DFT results

Formula	Symmetry	Theory	Remark	Result
FNaO4PY	C2/m	r²SCAN	-	magnetic moment 0.00 μB per formula unit
BiIn8Sc7Se16	C2/m	HSEsol	-	total magnetic moment per formula unit 0.00 μB
SmCrO3	Pnma	RPBE	in its own antiferromagnetic order; 4f moments left out	total magnetic moment per formula unit 0.00 μB
L12-ordered Fe3Pt	-	rev-vdW-DF2	-	magnetic moment per formula unit 8.43 μB
Ag2V3SbS6	Amm2	r²SCAN	-	total magnetic moment 0.00 μB per formula unit
Rb2PtBr6	P63mc	r²SCAN+rVV10	-	total spin moment 0.00 μB/formula unit
CoGa2O6Pt	Pbam	r²SCAN+U	-	net moment 0.00 μB/formula unit
rock-salt SeZr	Fm-3m	r²SCAN	-	total spin moment 0.00 μB per formula unit
Bi2FeMnO6	R3	revPBE	another spin order may be lower	magnetic moment per formula unit 7.26 μB
BF6FeNa	P2/c	r²SCAN	the magnetic order is undecided	total moment μ_tot 4.00 μB per formula unit
ClP2Zn	P2_1/c	r²SCAN	-	net magnetic moment 0.00 μB per formula unit
GeHg2Te4	Pc	r²SCAN+rVV10	-	total moment μ_tot 0.00 μB per formula unit
CaMg3O12Si4	C2	HSE	-	magnetic moment 0.00 μB/formula unit
BaLu2Te4	Pnma	r²SCAN+rVV10	-	magnetic moment per formula unit 0.00 μB
BiMnRbTe	I4/mmm	r²SCAN	-	total moment μ_tot 0.00 μB per formula unit
Br3CsMn	P6_3/mmc	r²SCAN+U	-	total spin moment 0.00 μB per formula unit